Simulation summary

We ran r²SCAN on W<sub>2</sub>Fe<sub>21</sub>B<sub>6</sub> in #225 and found that its M<sub>tot</sub> is 46.30 μB per formula unit. We ran r²SCAN on Sr<sub>4</sub>Ni<sub>3</sub>C<sub>5</sub> in #12 and found that its magnetic moment is 0.00 μB/formula unit.